BaNiS2 in P4/nmm / DFT-r2SCAN / real part ε$_1$ of the complex permittivity for 633 nm light: 3.0 / ε$_2$ at 633 nm: 3.3
Mg2SbN in R-3m / DFT-r2SCAN / real part ε$_1$ of the complex permittivity for 633 nm light: -0.27 / ε$_2$ at 633 nm: 10
La4AuBr5 in C2/m / r2SCAN+rVV10 / real part ε$_1$ of the complex permittivity for 633 nm light: 0.87 / ε$_2$ at 633 nm: 4.6
Al$_2$Au$_2$BaMg in P$\bar{3}$m1 / DFT-r2SCAN / real part ε$_1$ of the complex permittivity for 633 nm light: -2.0 / ε$_2$ at 633 nm: 15
Fe$_4$ScSn in F$\bar{4}$3m / DFT-r2SCAN / real part ε$_1$ of the complex permittivity for 633 nm light: -1.6 / ε$_2$ at 633 nm: 29
Hf$_2$IrRh in Pmmn / DFT-r2SCAN / real part ε$_1$ of the complex permittivity for 633 nm light: -1.8 / ε$_2$ at 633 nm: 15
Li$_5$Tl$_2$ in R$\bar{3}$m / DFT-r2SCAN / real part ε$_1$ of the complex permittivity for 633 nm light: -8.2 / ε$_2$ at 633 nm: 7.3
Ag$_5$InSc$_6$ in Cmmm / DFT-r2SCAN / real part ε$_1$ of the complex permittivity for 633 nm light: -0.75 / ε$_2$ at 633 nm: 9.2
Nb6Mo5Cu in Immm / DFT-r2SCAN / real part ε$_1$ of the complex permittivity for 633 nm light: -9.7 / ε$_2$ at 633 nm: 32
HfNi$_7$P$_2$ in I4/mmm / DFT-r2SCAN / real part ε$_1$ of the complex permittivity for 633 nm light: -3.6 / ε$_2$ at 633 nm: 26
sudburyite (palladium antimonide) in P6$_3$/mmc / DFT-r2SCAN / real part ε$_1$ of the complex permittivity for 633 nm light: -16 / ε$_2$ at 633 nm: 16
SrNi4Ga2 in I4/mcm / DFT-r2SCAN / real part ε$_1$ of the complex permittivity for 633 nm light: -4.6 / ε$_2$ at 633 nm: 15
As$_4$AuSi$_2$ in I$\bar{4}$2m / DFT-r2SCAN / real part ε$_1$ of the complex permittivity for 633 nm light: 9.3 / ε$_2$ at 633 nm: 13
Mg8IrBi2 in C2/m / DFT-r2SCAN / real part ε$_1$ of the complex permittivity for 633 nm light: 4.0 / ε$_2$ at 633 nm: 27
AgBaGe in Imm2 / DFT-r2SCAN / real part ε$_1$ of the complex permittivity for 633 nm light: 10 / ε$_2$ at 633 nm: 21
HfN$_4$Sc$_2$Y in P2/m / DFT-r2SCAN / real part ε$_1$ of the complex permittivity for 633 nm light: 1.3 / ε$_2$ at 633 nm: 0.43
HfTi2Ga in P4/mmm / DFT-r2SCAN / real part ε$_1$ of the complex permittivity for 633 nm light: -3.5 / ε$_2$ at 633 nm: 24
Ba2Pt in P-3m1 / r2SCAN+rVV10 / real part ε$_1$ of the complex permittivity for 633 nm light: -2.4 / ε$_2$ at 633 nm: 7.5
Al$_2$CoCrIr$_2$Zr$_2$ in P$\bar{4}$m2 / DFT-r2SCAN / real part ε$_1$ of the complex permittivity for 633 nm light: 14 / ε$_2$ at 633 nm: 17
Ba3In2Al2 in C2/m / DFT-r2SCAN / real part ε$_1$ of the complex permittivity for 633 nm light: 0.22 / ε$_2$ at 633 nm: 12
MgRhV in I4/mmm / DFT-r2SCAN / real part ε$_1$ of the complex permittivity for 633 nm light: -2.7 / ε$_2$ at 633 nm: 33
Zr2Rh4Pt2B in I4/mmm / DFT-r2SCAN / real part ε$_1$ of the complex permittivity for 633 nm light: 11 / ε$_2$ at 633 nm: 23
Mg2AgSn in P4/mmm / DFT-r2SCAN / real part ε$_1$ of the complex permittivity for 633 nm light: -20 / ε$_2$ at 633 nm: 17
Bi$_3$Pd$_4$Sr$_2$ in Cmce / DFT-r2SCAN / real part ε$_1$ of the complex permittivity for 633 nm light: -2.9 / ε$_2$ at 633 nm: 13
BaCa2Au4 in Immm / DFT-r2SCAN / real part ε$_1$ of the complex permittivity for 633 nm light: -3.4 / ε$_2$ at 633 nm: 14
Ga$_3$IrY in Pm$\bar{3}$m / DFT-r2SCAN / real part ε$_1$ of the complex permittivity for 633 nm light: 7.3 / ε$_2$ at 633 nm: 20
Al$_4$Cu$_{15}$Sn in P4/mmm / DFT-r2SCAN / real part ε$_1$ of the complex permittivity for 633 nm light: -10 / ε$_2$ at 633 nm: 7.6
BaAu2Ge2 in P4/nmm / DFT-r2SCAN / real part ε$_1$ of the complex permittivity for 633 nm light: -3.5 / ε$_2$ at 633 nm: 13
fluorite-type ytterbium dihydride / DFT-r2SCAN / real part ε$_1$ of the complex permittivity for 633 nm light: -0.31 / ε$_2$ at 633 nm: 1.6
Ca$_3$Ga$_5$ in Cmcm / DFT-r2SCAN / real part ε$_1$ of the complex permittivity for 633 nm light: 3.8 / ε$_2$ at 633 nm: 28
MgPd$_5$ in C2/m / DFT-r2SCAN / real part ε$_1$ of the complex permittivity for 633 nm light: -9.8 / ε$_2$ at 633 nm: 18
Al$_3$La$_2$Pd$_2$ in C2/m / DFT-r2SCAN / real part ε$_1$ of the complex permittivity for 633 nm light: -3.4 / ε$_2$ at 633 nm: 18